DFT results

| Formula | Symmetry | Case | Functional | Remark | Result |
|---|---|---|---|---|---|
| C10H18Cl2CoN6 | #2 | - | r2SCAN+rVV10 | - | V/N 9.7 Å³/atom |
| Fe3B7O14 | Cc | - | r2SCAN+U | - | shear modulus 99.3 GPa; Young's modulus 242 GPa; Poisson ratio 0.22; ρ_calc 3.54 g/cm^3; K 141 GPa; universal anisotropy index A^U 0.17 |
| SrZnAs2O7 | P21/c | at 600 K | DFT-r2SCAN | - | κ_L 1.4 W/mK; phonon thermal conductivity of the isotopically pure crystal 1.4 W/mK; κ_ph with boundary scattering for 100 nm grains 1.2 W/mK; lattice thermal diffusivity α_L 0.49 mm²/s; isochoric heat capacity Cv 2.74 MJ/(m³ K); heat-capacity-weighted anharmonic phonon linewidth as a percentage of frequency 5.4 |
| Mn1 Mo1 P1 | #62 | - | DFT-r2SCAN | - | nearest-neighbour Mn–P distance 2.30 Å; nearest-neighbour Mo–P distance 2.46 Å |
| Nb6CoGa | Pm-3 | - | DFT-r2SCAN | - | distance between nearest niobium atoms 2.50 Å; nearest-neighbour Nb–Co distance 2.85 Å; nearest-neighbour Nb–Ga distance 2.87 Å |
| La2AgSi3 | Fmmm | - | DFT-r2SCAN | - | lanthanum 5d occupation number per atom 2.2; band center ε_5d − E_F of occupied La states -2.25 eV; lanthanum 4f occupation number per atom 0.1; band center ε_4f − E_F of occupied La states -2.07 eV; silver 4d occupation number per atom 9.7; band center ε_4d − E_F of occupied Ag states -5.89 eV |
| PtGe(001)/Pr2O2Te(101) interface | - | - | r2SCAN+rVV10 | this method failed a lab check: work of separation | work of separation W_sep 0.92 J m⁻² |
| Eu1 N2 Sr1 Zn1 | #107 | - | DFT-r2SCAN | - | formation energy per atom -0.79 eV atom⁻¹ |
| Cl6 K2 Li1 Lu1 | #225 | - | r2SCAN+rVV10 | - | nearest-neighbour Li–Cl distance 2.49 Å; nearest-neighbour Lu–Cl distance 2.55 Å; nearest-neighbour K–Cl distance 3.57 Å |
| ordered Ga0.5Al0.5Te | #187 | - | rev-vdW-DF2 | - | V/N 31.0 Å³/atom |
| sodium metathioborate | #167 | F-for-S substitution (F_S), 18e site at (0.24, 0, 0.25), most favorable growth conditions for the defect | r2SCAN with HSE06 band edges | - | midgap formation energy 1.23 eV |
| Ir1 Y8 | #189 | - | DFT-r2SCAN | - | DOS(E_F) 0.92 per eV per atom |
| SrTeO4 | P2/c | - | r2SCAN shifted to the HSE06 gap | - | refractive index at 589 nm for light polarized at 26° to a 1.84; b-axis refractive index at 589 nm 1.86; refractive index at 589 nm at 29° to the c axis 1.89 |
| RhSb2 | P21/c | holes | HSE06 + spin-orbit coupling | - | maximum S²σ/τ at 300 K for abs(S) ≥ 100 μV/K 11 ×10¹⁰ W/(m K² s); maximum S²σ/τ at 600 K for abs(S) ≥ 100 μV/K 42 ×10¹⁰ W/(m K² s) |
| Be5 Pt1 | #216 | - | HSE06 + spin-orbit coupling | - | equilibrium electron-hole pair density of the undoped crystal at 300 K 7.6e+16 cm^-3; equilibrium electron-hole pair density of the undoped crystal at 600 K 6.2e+18 cm^-3; equilibrium electron-hole pair density of the undoped crystal at 900 K 3.5e+19 cm^-3 |
| Al1 Fe2 Si1 | #123 | (110)-oriented surface, 3.9 Å thick film | r2SCAN+SOC | - | DOS near E_F (about ±0.2 eV) 0.597 states/eV per atom; maximum site-projected spin moment 2.524 μ_B; magnitude of the largest atomic orbital magnetic moment 0.054 μ_B |
| TiI2Cl | Amm2 | - | r2SCAN+U+rVV10 | - | nearest-neighbour Ti–Cl distance 2.45 Å; nearest-neighbour Ti–I distance 2.80 Å |
| Ir5 V4 W1 | #123 | - | DFT-r2SCAN | - | real relative permittivity (n² − k²) at 633 nm 11; imaginary permittivity ε″ at 633 nm 32 |
| Na2 O6 Sn1 Te1 | #146 | - | HSE06+BSE | - | lowest direct exciton binding energy 0.864 eV; n_BSE(589 nm) 1.909 |
| NaCaFe2Cl8 | P-1 | - | r2SCAN+U+rVV10 | - | energy above hull (E_hull) 119 meV/atom; ρ_calc 2.37 g/cm^3 |
| ordered VW0.5Mo0.5 | #225 | - | DFT-r2SCAN | - | V/N 14.3 Å³/atom |
| Au6 Mg1 | #123 | - | DFT-r2SCAN | - | CIE L* 86; CIELAB a* 2; CIELAB b* 15; C* value in CIELAB color space 15 |
| Cu3 Sb2 Te3 | #59 | (301)-oriented surface | DFT-r2SCAN | perhaps lowered by a distortion | surface energy σ 0.37 J m⁻² |
| Co1 Sc3 | #194 | - | DFT-PBEsol | without LO-TO splitting | top zone-centre optical mode 275 cm⁻¹ |